DFT results

wurtzite AlP (P63mc) (+1.6% biaxial strain in the (0001) plane, other dimensions held) was studied in AK13, where its calculated band gap equals 3.15 eV. Measurements on unstrained AlP (F-43m) find a band gap of 2.45 eV (300 K).
Ta8ScV15 (R-3m) was studied in SCAN+rVV10, where its density of states within about 0.4 eV of the Fermi level equals 1.278 states/eV per atom.
Within r²SCAN+rVV10, Ca3 Cl10 Rb4 (I4/mmm, no. 139) is found to have a nearest neighbours (Ca–Cl) of 2.66 Å and a nearest neighbours (Rb–Cl) of 3.19 Å.
Ag1 Te5 (Cmcm, no. 63) was studied in r²SCAN+rVV10, where its wavelength (dip in reflectance) equals 720 nm and its reflectance (dip in reflectance) equals 79 %.
Within r²SCAN+U, As2 Co1 O7 Zn1 (P2_1/c, no. 14) is found to have a quadrupole coupling size (Co) of 86.2 MHz and a highest NQR line (Co) of 17.6 MHz.
Within HSE06+SOC, electrons in the conduction band of phosphorus (P-3m1, no. 164) is found to have a Seebeck coefficient at 900 K (doping 1e+18 per cm³) of -368 μV/K, a Seebeck coefficient at 900 K (doping 1e+19 per cm³) of -472 μV/K, a Seebeck coefficient at 900 K (doping 1e+20 per cm³) of -292 μV/K and a Seebeck coefficient at 900 K (doping 1e+21 per cm³) of -134 μV/K.
Au1 Ge1 La3 Se7 (P6_3, no. 173) was studied in r²SCAN+rVV10, where its bulk over shear modulus equals 1.94, its longitudinal sound speed equals 3.89 km/s, its transverse sound speed equals 2.15 km/s, its mean sound speed equals 2.40 km/s, its Debye temperature equals 241 K and its minimum lattice thermal conductivity equals 0.52 W/(m K).
Cu2 Sb1 Te2 (P6_3/mmc, no. 194) was studied in hybrid DFT (HSE06), where its calculated band gap equals 0.00 eV.
Within r²SCAN+rVV10, a hexagonal NiSb(0001)/cubic RuGe(100) junction (remark: this method failed a lab check: work of separation) is found to have a work of separation of 3.16 J/m².
Within DFT (r2SCAN), Nb2Ni (Fmmm) is found to have a volume of 15.4 Å³ per atom.
Gd1 In1 Pd6 Y1 (P3m1, no. 156) was studied in hybrid DFT (HSE06), where its bulk modulus equals 111 GPa.
Ba3SrB24 (P4/mmm) was studied in DFT (r2SCAN), where its reflectance (450 nm) equals 31 %, its reflectance (550 nm) equals 32 %, its reflectance (633 nm) equals 32 % and its reflectance (650 nm) equals 31 %.
NaGeNbO5 (P21/c) was studied in DFT (r2SCAN), where its strongest infrared line equals 650 cm-1, its strongest infrared line's intensity equals 2152 km/mol, its total infrared intensity equals 9170 km/mol and its highest polar longitudinal frequency equals 939 cm-1.
Within DFT (r2SCAN), Ba2CaRhO6 (Fm-3m) is found to have a bulk modulus of 119 GPa.
Nitrogen-site silicon in C1 F1 N2 Y1 (P2_1/m, no. 11) (Wyckoff position 2e at (0.56, 0.25, 0.78)) was studied in hybrid DFT (HSE06) (remark: further charges may be stable), where its transition level above valence band (0/-1) equals 2.67 eV and its transition level below conduction band (0/-1) equals 1.89 eV.
Within r²SCAN+rVV10, Al1 Ga1 Te4 Zn1 (I-4, no. 82) is found to have a rms displacement at 298 K (Zn, c) of 0.126 Å, a rms displacement at 298 K (Zn, perpendicular to c) of 0.121 Å, a rms displacement at 298 K (Ga, c) of 0.112 Å, a rms displacement at 298 K (Ga, perpendicular to c) of 0.109 Å, a rms displacement at 298 K (Al, c) of 0.105 Å and a rms displacement at 298 K (Al, perpendicular to c) of 0.116 Å.